Simulation summary

Compound & Space group & Functional & Mean interband ε2 from 800 to 2500 nm \\
\hline
FeRh4Zn2Ga & P4/mmm & r²SCAN & 23 \\
BaZn2InSn & P4/nmm & r²SCAN & 18 \\
ScRu2RhGa4 & R-3m & r²SCAN & 22 \\
ErIrGe & Pnma & r²SCAN & 22 \\
MgRuZn6 & C2/m & r²SCAN & 28 \\
Hf3Mo3As2P & P-62m & r²SCAN & 20 \\
Ta4NiP & P4/mcc & r²SCAN & 41 \\
ScMn6Ge6 & P6/mmm & r²SCAN & 36 \\
Sr3Ag2Sn4 & C2/m & r²SCAN & 18 \\
Sc5Sn2Ge2 & Cmce & r²SCAN & 28 \\
Nb4Mn5Al & P4/mmm & r²SCAN & 43 \\
Pa2Os3Si & R-3m & r²SCAN & 61 \\
CaScPt2 & P4/mmm & r²SCAN & 27 \\
Zr3GeO & Cmcm & r²SCAN & 35 \\
VWCr & Cmcm & r²SCAN & 47 \\
Mg2Pd2Pt3 & C2/m & r²SCAN & 50 \\